First-principles data

Crystal, Symmetry, System, Theory, Result
stannite Cu2ZnSiS4, I-42m, -, r²SCAN, formation energy -0.69 eV per atom
orthorhombic aluminum monoxycarbide (Al2CO), No. 33, T/K = 300, r²SCAN, frequency below which heat is carried (50%) 152 cm-1; frequency below which heat is carried (90%) 333 cm-1
orthorhombic Ba2PdSi3, No. 69, -, r²SCAN, bulk modulus 62 GPa
orthorhombic lanthanum indate, -, -, r²SCAN, lowest optical phonon at the zone centre (negative if imaginary) 74.91 cm⁻¹; mean electronic relative permittivity 4.478; long-wavelength refractive index (mean over directions) 2.116